Simulation summary

| formula | space group | experimental value | theory | result |
|---|---|---|---|---|
| CuYbPbSe3 | Pnma | CuYbPbSe3 (orthorhombic): density = 8.034 g/cm³ (calculated from X-ray cell) | r²SCAN | E_hull 13 meV/atom; E_coh 3.79 eV atom⁻¹; N(EF) 0.69 per eV per atom; bare Sommerfeld coefficient 9.78 mJ/(mol K²); density 7.78 g/cm^3; formation energy with SOC -1.040 eV atom⁻¹ |
| PdSc6C4 | Cmcm | - | r²SCAN | E_hull 61 meV/atom; E_coh 5.96 eV atom⁻¹; N(EF) 0.15 per eV per atom; bare Sommerfeld coefficient 3.8 mJ/(mol K²); density 4.26 g/cm^3 |
| CuAgSe2 | Immm | - | r2SCAN+rVV10 | E_hull 98 meV/atom; E_coh 3.23 eV atom⁻¹; N(EF) 0.30 per eV per atom; bare Sommerfeld coefficient 2.84 mJ/(mol K²); density 6.64 g/cm^3 |
| NpAm(PO4)2 | P-1 | - | r²SCAN | E_hull 0.0 meV/atom; E_coh 6.07 eV atom⁻¹; N(EF) 0.60 per eV per atom; bare Sommerfeld coefficient 17.0 mJ/(mol K²); density 7.50 g/cm^3; formation energy with SOC -3.050 eV atom⁻¹ |
| Nb2AgTe4 | Pm | - | r2SCAN+rVV10 | E_hull 21 meV/atom; E_coh 4.27 eV atom⁻¹; N(EF) 0.43 per eV per atom; bare Sommerfeld coefficient 7.14 mJ/(mol K²); density 7.37 g/cm^3; formation energy with SOC -0.443 eV atom⁻¹ |
| CePt2Al2 | P4/nmm | - | r²SCAN | E_hull 0.0 meV/atom; E_coh 5.68 eV atom⁻¹; N(EF) 0.78 per eV per atom; bare Sommerfeld coefficient 9.15 mJ/(mol K²); density 10.2 g/cm^3; formation energy with SOC -1.160 eV atom⁻¹ |
| ZnNi4La2As3 | P-4m2 | - | r²SCAN | E_hull 46 meV/atom; E_coh 4.50 eV atom⁻¹; N(EF) 0.56 per eV per atom; bare Sommerfeld coefficient 13.1 mJ/(mol K²); density 7.92 g/cm^3 |
| Li3Pt2Ge2 | R-3m | - | r²SCAN | E_hull 0.0 meV/atom; E_coh 4.08 eV atom⁻¹; N(EF) 0.30 per eV per atom; bare Sommerfeld coefficient 4.97 mJ/(mol K²); density 8.84 g/cm^3; formation energy with SOC -0.650 eV atom⁻¹ |
| BaAgTe2 | P4/nmm | - | r2SCAN+rVV10 | E_hull 37 meV/atom; E_coh 3.69 eV atom⁻¹; N(EF) 0.12 per eV per atom; bare Sommerfeld coefficient 1.12 mJ/(mol K²); density 6.67 g/cm^3; formation energy with SOC -1.082 eV atom⁻¹ |
| Rh6Zr2B | Fm-3m | - | r²SCAN | E_hull 0.0 meV/atom; E_coh 6.46 eV atom⁻¹; N(EF) 0.66 per eV per atom; bare Sommerfeld coefficient 14.04 mJ/(mol K²); density 10.46 g/cm^3 |
| Zn8Au2Rh | C2/m | - | r²SCAN | E_hull 65 meV/atom; E_coh 2.38 eV atom⁻¹; N(EF) 0.30 per eV per atom; bare Sommerfeld coefficient 7.8 mJ/(mol K²); density 10.02 g/cm^3; formation energy with SOC -0.200 eV atom⁻¹ |
| Sn4ZnIr3Ba2 | P-4m2 | - | r²SCAN | E_hull 93 meV/atom; E_coh 4.44 eV atom⁻¹; N(EF) 0.69 per eV per atom; bare Sommerfeld coefficient 16.3 mJ/(mol K²); density 9.70 g/cm^3; formation energy with SOC -0.432 eV atom⁻¹ |
| Rh4Mg4La3 | Immm | - | r²SCAN | E_hull 43 meV/atom; E_coh 4.23 eV atom⁻¹; N(EF) 0.42 per eV per atom; bare Sommerfeld coefficient 10.8 mJ/(mol K²); density 6.47 g/cm^3 |
| AlCo3Sc2 | P6_3/mmc | - | r²SCAN | E_hull 0.0 meV/atom; E_coh 4.69 eV atom⁻¹; N(EF) 0.71 per eV per atom; bare Sommerfeld coefficient 10.02 mJ/(mol K²); density 5.55 g/cm^3 |
| HgAg2GeTeSe3 | Cm | - | r2SCAN+rVV10 | E_hull 30 meV/atom; E_coh 2.90 eV atom⁻¹; N(EF) 0.005 per eV per atom; bare Sommerfeld coefficient 0.096 mJ/(mol K²); density 6.53 g/cm^3; formation energy with SOC -0.183 eV atom⁻¹ |
| Sn2Ni2Sr | Fddd | - | r²SCAN | E_hull 37 meV/atom; E_coh 3.91 eV atom⁻¹; N(EF) 0.60 per eV per atom; bare Sommerfeld coefficient 7.15 mJ/(mol K²); density 6.76 g/cm^3; formation energy with SOC -0.389 eV atom⁻¹ |